Sc2Cr3O12 [Ia-3d]
functional: r2SCAN, quasi-harmonic to first order, at constant pressure, with the electrons' part, if any
C_P (r²SCAN, T = 300 K): 303 J/(mol K)

Zn5I2O12 [R-3]
functional: r2SCAN, quasi-harmonic to first order, at constant pressure, with the electrons' part, if any
C_P (r²SCAN, T = 300 K): 367 J/(mol K)

F3KOTe [P42/n]
functional: r2SCAN, quasi-harmonic to first order, at constant pressure, with the electrons' part, if any
C_P (r²SCAN, T = 300 K): 132.6 J/(mol K)

intermetallic Pa2Re3Al9 [Cmcm]
functional: r2SCAN, quasi-harmonic to first order, at constant pressure, with the electrons' part, if any
C_P (r²SCAN, T = 300 K): 319 J/(mol K)